First-principles data

r2SCAN+rVV10 gives stannite copper zinc germanium selenide a cell volume (Z = 2) of 343.4 Å³ and a volume per atom of 21.46 Å³.
PW91 gives TaInO$_{2}$ in #187 a conventional cell volume of 57.56 Å³ and a number of formula units Z of 1.
DFT-PBEsol predicts that ordered Cs$_{0.25}$Rb$_{0.25}$K$_{0.5}$Cl in #10 has a cell volume of 273.0 Å³ and a number of atoms in the cell of 8.
PBE+D3(BJ) gives PbSiCl6 in C2 a unit cell volume of 448.5 Å³ and a number of atoms in the cell of 16.
DFT-PBEsol gives KBiTi2O6 in Pmc21 a cell volume of 243.2 Å³, a number of formula units Z of 2 and a volume per atom of 12.16 Å³.
r2SCAN+U gives CoMnO$_{2}$ in #122 a unit cell volume of 200.5 Å³ and a number of formula units Z of 4.
DFT-r2SCAN gives Ca2Ir3O8 in C2/m a cell volume V (Z = 2) of 338.0 Å³.
MACE-MPA-0+D3(BJ) (machine-learned potential) gives Li$_{7}$Ag$_{2}$N$_{3}$ in #166 a unit-cell volume (hexagonal axes, 36 atoms) of 408.5 Å³ and a volume per atom of 11.35 Å³.
r2SCAN+rVV10 predicts that Ta$_{7}$Cr$_{6}$ in #166 has a cell volume (hexagonal axes) of 585.9 Å³, a number of atoms in the cell of 39 and a volume per atom of 15.02 Å³.
r2SCAN+rVV10 gives Mg$_{16}$GeTe$_{18}$ in #143 a conventional cell volume (Z = 1) of 1175 Å³.
PET-MAD-S 1.6 (machine-learned potential) gives rock-salt AgF in Fm-3m a unit cell volume of 119.4 Å³, a number of formula units Z of 4 and a volume per atom of 14.92 Å³.
SevenNet-l3i5 (machine-learned potential) gives SnZrSe$_{3}$ in #160 a unit cell volume (hexagonal axes) of 462.6 Å³ and a number of formula units Z of 3.
r2SCAN+U predicts that LiNi2FeO6 in R-3 has a unit-cell volume (hexagonal axes, 30 atoms) of 312.6 Å³.
DFT-PBEsol gives Ti$_{2}$AuAl in #139 a unit cell volume of 126.2 Å³ and a number of formula units Z of 2.
DFT-PBEsol gives SnNi$_{2}$SeS$_{2}$ in #12 a unit-cell volume (Z = 4) of 409.1 Å³ and a volume per atom of 17.04 Å³.
r2SCAN+U predicts that Ca4Cu2Fe2O9 in Pmc21 has a volume of the conventional unit cell of 404.6 Å³ and a number of formula units Z of 2.